Simulation summary

ScP$_2$O$_2$N$_3$ [#14], (10$\bar{2}$)-oriented surface
functional: DFT-r2SCAN
surface energy per unit area: 1.45 J m-2

dicesium tin hexaiodide (Cs$_2$SnI$_6$) [#225], (211)-oriented surface
functional: r2SCAN+rVV10
surface energy per unit area: 0.19 J m-2